DFT results

Compound & Symmetry & Functional & E$_{hull}$ [meV/atom] & Cohesive energy of the solid [eV/atom] & Density of states at the Fermi energy [per eV per atom] & Unrenormalized Sommerfeld coefficient γ$_0$ [mJ/(mol K²)] & Mass density [g/cm³] & Formation energy per atom including spin-orbit coupling [eV/atom] \\
\hline
FePt$_2$ & Immm & DFT (r2SCAN) & 33 & 5.62 & 0.57 & 4.02 & 17.05 & -0.262 \\